Computed values

compound & space group & case & method & remark & result \\
\hline
indium aluminum arsenide (InAl2As3) & Pmn21, #31 & - & DFT-PBEsol & doubtful & mean high-frequency relative permittivity 11.17; long-wavelength refractive index n_∞ averaged over polarisation directions 3.343 \\
intermetallic UNi4Al & F-43m, #216 & thallium replacing aluminum, 1/4 substitution & r2SCAN+SOC & - & electronic density of states near the Fermi level (within about 0.4 eV) 1.304 states/eV per atom \\